Calculated properties

monoclinic ordered Au<sub>3</sub>In<sub>1.5</sub>Al<sub>0.5</sub> [P2<sub>1</sub>/m] / r2SCAN / states at the Fermi level 0.33 per eV per atom
monoclinic europium oxysulfate (Eu<sub>2</sub>O<sub>2</sub>(SO<sub>4</sub>)) [C2/c] / r2SCAN / states at the Fermi level 0.11 per eV per atom
monoclinic Ba<sub>2</sub>Sr<sub>5</sub> [C2/c] / r2SCAN / states at the Fermi level 0.44 per eV per atom
Zr8C3As2N3 [P-3m1] / r2SCAN / states at the Fermi level 0.21 per eV per atom
Ti4Nb3Pd [Pmmm] / r2SCAN / states at the Fermi level 1.33 per eV per atom
LaMgAl [P63mc] / r2SCAN / states at the Fermi level 0.19 per eV per atom
Ti3V2Si3 [P63/mcm] / r2SCAN / states at the Fermi level 0.44 per eV per atom
tetragonal Zr<sub>4</sub>VRu<sub>5</sub> [P4/mmm] / r2SCAN / states at the Fermi level 0.37 per eV per atom
tetragonal Ti<sub>4</sub>MnFe [P4/mmm] / r2SCAN / states at the Fermi level 0.44 per eV per atom
PrSn2 [Cmmm] / r2SCAN / states at the Fermi level 0.40 per eV per atom
orthorhombic BaCu<sub>5</sub>As<sub>3</sub> [Cmcm] / r2SCAN / states at the Fermi level 0.36 per eV per atom
TiCoZnAl [F-43m] / r2SCAN / states at the Fermi level 0.094 per eV per atom
orthorhombic LaCu<sub>2</sub>Ag [Cmcm] / r2SCAN / states at the Fermi level 0.47 per eV per atom
hexagonal Zr<sub>4</sub>C<sub>2</sub>SbSe [P-6m2] / r2SCAN / states at the Fermi level 0.37 per eV per atom
orthorhombic La<sub>4</sub>Co<sub>2</sub>Cu [Cmcm] / r2SCAN / states at the Fermi level 0.83 per eV per atom
Pd3PtSi4 [Pm] / r2SCAN / states at the Fermi level 0.25 per eV per atom
Hf4TiPd [P4/mmm] / r2SCAN / states at the Fermi level 1.06 per eV per atom
MgZrPdAu [F-43m] / r2SCAN / states at the Fermi level 0.60 per eV per atom
tetragonal BaMgInSn<sub>2</sub> [I-4m2] / r2SCAN / states at the Fermi level 0.37 per eV per atom
monoclinic K<sub>2</sub>Pa<sub>2</sub>PuSe<sub>6</sub> [C2/m] / r²SCAN+rVV10 / states at the Fermi level 0.36 per eV per atom
CaEuPb2 [P4/mmm] / r2SCAN / states at the Fermi level 0.41 per eV per atom
monoclinic Cu<sub>5</sub>Zn<sub>7</sub> [C2/m] / r2SCAN / states at the Fermi level 0.25 per eV per atom
tetragonal Sc<sub>3</sub>RuAl<sub>2</sub> [P4/mmm] / r2SCAN / states at the Fermi level 0.32 per eV per atom
orthorhombic SrCu<sub>3</sub>Ga [Imma] / r2SCAN / states at the Fermi level 0.42 per eV per atom